Within r2SCAN meta-GGA, C2PbSi [No. 115] is found to have a conventional cell volume (4 atoms) of 55.28 Å³.
ordered Hg0.25Zn0.75P2 [No. 7] was studied in r2SCAN meta-GGA, where its conventional cell volume equals 489.8 Å³ and its number of atoms in the cell equals 24.
Within r2SCAN+U, NiO4Se [No. 63] is found to have a cell volume (24 atoms) of 280.6 Å³ and a volume per atom of 11.69 Å³.
BiTe [No. 164] was studied in GFN1-xTB (tight binding), where its conventional cell volume equals 371.0 Å³, its number of formula units Z equals 6 and its volume per atom equals 30.92 Å³.
Ge3Mg8Si [No. 221] was studied in DFT (PBE), where its unit-cell volume equals 262.0 Å³, its number of formula units Z equals 1 and its volume per atom equals 21.84 Å³.
AsLiNaRb [No. 160] was studied in DFT (PBEsol), where its volume of the conventional unit cell (hexagonal axes) equals 357.4 Å³ and its number of atoms in the cell equals 12.
AsGa2P [No. 156] was studied in GFN1-xTB (tight binding), where its cell volume V equals 278.3 Å³ and its number of formula units Z equals 3.
BiO6Pb2Ta [No. 225] was studied in DFT (PBE), where its cell volume (40 atoms) equals 635.9 Å³ and its volume per atom equals 15.90 Å³.
Cd5S2Se3 [No. 119] was studied in Stillinger-Weber (force field), where its volume of the unit cell equals 530.4 Å³ and its number of formula units Z equals 2.
Fe2GaTi3 [No. 123] was studied in r2SCAN meta-GGA, where its cell volume (6 atoms) equals 81.84 Å³.
Within r2SCAN+U, MgO6W2 [No. 60] is found to have a cell volume V of 402.5 Å³, a number of formula units Z of 4 and a volume per atom of 11.18 Å³.
Within PET-OMAD-S (machine-learned potential), ilmenite KO3Sb is found to have a volume of the unit cell (hexagonal axes) of 464.2 Å³, a number of formula units Z of 6 and a volume per atom of 15.47 Å³.